Computed values

formula & symmetry & system & method & result \\
\hline
C₃Ni₅Tb₂ & P4/mbm & - & r²SCAN & elastic constant (C11) 341 GPa; elastic constant (C12) 144 GPa; elastic constant (C13) 85.0 GPa; elastic constant (C33) 261 GPa; elastic constant (C44) 51.8 GPa; elastic constant (C66) 88.6 GPa \\
MoNb₁₄Pt & P4/mmm & - & r²SCAN & volume 17.6 Å³/atom \\
AuBaSb & P6₃/mmc & (10-12) slab, AuSb-terminated, with 2 Ba beneath & r²SCAN+rVV10 & work function 3.41 eV \\
Ge₆Ir₇Mn₄ & Im-3m & - & r²SCAN & mean Bader basin volume (Mn) 11.1 Å³; mean Bader basin volume (Ir) 18.7 Å³; mean Bader basin volume (Ge) 14.0 Å³ \\
H₈Li₃Re & Cm & - & r²SCAN & electron mass (at 9° from the normal to the bc plane) 0.64 m_e; electron mass (along b) 0.81 m_e; electron mass (at 9° from c) 7.7 m_e \\
BaCu₂LiP₂ & P-3m1 & - & r²SCAN & colour CIELAB (L*) 58; colour CIELAB (a*) 4; colour CIELAB (b*) -2; colour CIELAB (C*) 5 \\
AgBSe₂ & C2/c & - & r²SCAN & hydrostatic bulk modulus 42.5 GPa \\
Cs₂I₆MgPb & Fm-3m & - & r²SCAN+rVV10 shifted to the HSE06 gap & onset of direct absorption at 10 per μm 3.39 eV; direct absorption at 589 nm 0.00 per μm; efficiency of an ideal solar cell 0.5 μm thick by direct absorption 2.2 % \\